BaLaBiNiO6 in P1 by r2SCAN+U -> bulk modulus B 130 GPa
NbNi4Ag in F-43m by PBEsol -> bulk modulus B 221 GPa
BeGeO4Pb in Cm by r2SCAN -> Bader volume averaged over Pb sites 23.1 Å³, Bader volume averaged over Be sites 1.4 Å³, Bader volume averaged over Ge sites 7.8 Å³, Bader volume averaged over O sites 15.4 Å³
NbTi in P21/m by r2SCAN -> ωp 3.25 eV, rms Fermi velocity ⟨v_F²⟩^(1/2) 2.27 ×10⁵ m/s, ρλ 11.8 ×10⁻¹⁶ Ω m², lowest free-carrier plasma energy 2.97 eV, largest principal value of ωp 3.56 eV, resistivity–mean free path product along the best axis 10.3 ×10⁻¹⁶ Ω m²
gallium nitride, Ca_Ga defect, defect formation energy minimized over growth conditions by r2SCAN with HSE06 band edges (remark: further charges may be stable) -> formation energy with the Fermi level at midgap 2.35 eV
Co2HfSn in Fm-3m, keeping the TiCo2Sn lattice by PBEsol (remark: doubtful) -> N(E) within ~0.2 eV of EF 0.677 states/eV per atom
chalcopyrite-type CuN2P, O_N defect, in equilibrium with the host's decomposition products by r2SCAN with HSE06 band edges -> formation energy at the VBM for charge state +1 0.28 eV, formation energy at the VBM for charge state 0 2.57 eV, formation energy at the VBM for charge state -1 4.51 eV
Zr2Cd in I4/mmm by r2SCAN -> bulk modulus B 86 GPa
LiBaAgAs2 in I-4m2 by r2SCAN -> reflectivity at 450 nm 34 %, reflectivity at 550 nm 42 %, reflectivity at 633 nm 40 %, reflectivity at 650 nm 40 %
VPd2 on InGaP2(110) by r2SCAN -> areal energy density of the interface -0.13 J/m^2
GeBSe4 in I41/a by r2SCAN+rVV10 -> real part of the dielectric function at 633 nm 5.2, imaginary permittivity ε″ at 633 nm 1.4
ordered Ga0.25Al0.75N in Cm, V_N defect, on the 2a site, fractional coordinates 0.44, 0, 0.76 by r2SCAN with HSE06 band edges -> 300 K emission peak width (FWHM) for capture of a VBM hole by the 0 charge state 0.56 eV
Y2Ni4PdGa3 in P-4m2 by r2SCAN -> ωp 4.04 eV, rms Fermi velocity ⟨v_F²⟩^(1/2) 4.70 ×10⁵ m/s, ρλ 15.0 ×10⁻¹⁶ Ω m², lowest free-carrier plasma energy 3.10 eV, largest principal value of ωp 4.44 eV, resistivity–mean free path product along the best axis 12.5 ×10⁻¹⁶ Ω m²
CoC8O4F4·4H2O (1-10) in P-1, top layer a half layer of O, then H, from the bulk band edges by r2SCAN+U+rVV10 -> surface electron affinity 3.0 eV
Cr3MnPt12 in P4/mmm by r2SCAN (remark: metallic, and in good metals electrons carry most of the heat) -> K/μ 2.52, vl 4.48 km/s, transverse wave speed cT 2.28 km/s, Debye velocity 2.56 km/s, θ_Debye 310 K, minimum phonon thermal conductivity 0.83 W m-1 K-1
AgPdPt3 in C2/c by PET-OMat-S (machine-learned potential) -> lowest q = 0 optical phonon frequency ν_opt (minus sign if imaginary) 60.41 1/cm
sodium manganese silicate in Pc, T = 300 K by r2SCAN+U -> upper cut-off frequency enclosing 50% of the integrated spectral thermal conductivity κ(ω) 55 1/cm, upper cut-off frequency enclosing 90% of the integrated spectral thermal conductivity κ(ω) 136 1/cm
ordered Zr0.5Ti1.5N in Imma, pressure: 8 GPa by r2SCAN (remark: without LO-TO splitting) -> highest Γ-point phonon frequency 658 1/cm
FeIr4SnZn2 in P4/mmm by LDA -> V/N 14 A^3/atom
pyrite-type ZnSe2 in Pa-3, bands: hse06, direction: fastest, kelvin: 300, field: 100, length: 50, deformation: 0.5 by ensemble Monte Carlo (on r2SCAN's valleys corrected by HSE06, with an input set by hand) (remark: with an input chosen by hand, with couplings borrowed from higher states) -> MC-simulated electron mobility μn along the applied field 95 cm2/V·s
Hf2NiZr in P4/mmm by r2SCAN -> mean Bader charge on hafnium atoms 0.54 e, mean Bader charge on zirconium atoms 0.39 e, mean Bader charge on nickel atoms -1.46 e
Al3As5BGa in R3m by r2SCAN -> average electron effective mass 0.11 mₑ
S5SnSr4 in I4 by r2SCAN+rVV10 shifted to the HSE06 gap -> zero-frequency electronic refractive index 2.36, high-frequency dielectric constant ε∞ 5.55, index of refraction n for 589 nm light 2.55, Δn(λ → ∞) 0.073, optical anisotropy Δn (589 nm) 0.212, Abbe's number 6.4
amorphous tungsten-oxygen (25 at.% W and 75 at.% O), F_i defect, site-averaged, EF at the VBM, chemical potential referenced to molecular F2 by HSE06 (remark: this method failed its lab check; a learned potential made the glass) -> formation energy for q = 0 -0.61 eV, formation energy for q = -1 0.38 eV